First-principles data

1. CaMg₂Ag₂Sn₂ [R3̄m]: r2SCAN E above hull 15 meV per atom, E_coh 2.88 eV per atom, N(EF) 0.22 per eV per atom, band-structure Sommerfeld coefficient γ_band 3.64 mJ/(mol K²), theoretical density 5.57 g/cc, ΔHf (incl. SOC) -0.346 eV per atom
2. YCuCoP₂ [I4̄m2]: PBEsol+DMFT coefficient of the T-linear term in the electronic heat capacity 4.755 mJ/(mol K²)
3. Ti₅Rh [Cmcm]: r2SCAN, harmonic ω_upper/ω_lower of the lowest phonon gap (r2SCAN, 1 if none) 1, r2SCAN zero-point vibrational energy 33.3 meV per atom, lattice vibrational entropy (r2SCAN, T = 298 K) 187.8 J/(mol K)
4. Ba₁₁Cd₈Bi₁₄ [C2/m]: r2SCAN+rVV10 E above hull 1 meV per atom, E_coh 2.98 eV per atom, N(EF) 0.12 per eV per atom, band-structure Sommerfeld coefficient γ_band 8.9 mJ/(mol K²), theoretical density 7.45 g/cc, ΔHf (incl. SOC) -0.824 eV per atom
5. Ni₃GeS₄ [Amm2]: PBEsol+DMFT coefficient of the T-linear term in the electronic heat capacity 27.024 mJ/(mol K²)
6. Nb₂AuSn [P4/mmm]: r2SCAN E above hull 33 meV per atom, E_coh 5.06 eV per atom, N(EF) 0.43 per eV per atom, band-structure Sommerfeld coefficient γ_band 4.04 mJ/(mol K²), theoretical density 11.33 g/cc, ΔHf (incl. SOC) -0.196 eV per atom
7. Ca₃Ag₃In₈ [Immm]: r2SCAN E above hull 18 meV per atom, E_coh 2.82 eV per atom, N(EF) 0.24 per eV per atom, band-structure Sommerfeld coefficient γ_band 8.0 mJ/(mol K²), theoretical density 6.65 g/cc
8. NiPO₄ [Cmcm]: r2SCAN+U E above hull 127 meV per atom, N(EF) 0.40 per eV per atom, band-structure Sommerfeld coefficient γ_band 5.58 mJ/(mol K²), theoretical density 4.04 g/cc
9. BaAl₄ [I4/mmm], temperature: 1150, phases: both: r2SCAN H_liquid − H_crystal at T = 1150 K (AIMD) 113.0 kJ/mol, ΔV/Vs (solid → liquid, 1150 K, AIMD) 10.7 %, liquid density at 1150 K from ab initio molecular dynamics 2.94 g/cc, atom-averaged self-diffusivity in the molten state at 1150 K from first-principles molecular dynamics 2.0 10⁻⁵ cm²/s, electronic density of states at the Fermi level of the liquid at 1150 K from ab initio molecular dynamics 0.48 per eV and atom, AIMD crystal volume at 1150 K 25.00 Å^3/atom
10. Ti₃VCN [Imm2]: PBEsol+DMFT coefficient of the T-linear term in the electronic heat capacity 10.512 mJ/(mol K²)
11. TiMo₃SSe₇ [Pm]: PBEsol+DMFT coefficient of the T-linear term in the electronic heat capacity 9.58 mJ/(mol K²)
12. Co₃NiB₄ [Pm]: r2SCAN E above hull 6 meV per atom, E_coh 5.73 eV per atom, N(EF) 0.37 per eV per atom, band-structure Sommerfeld coefficient γ_band 6.88 mJ/(mol K²), theoretical density 7.56 g/cc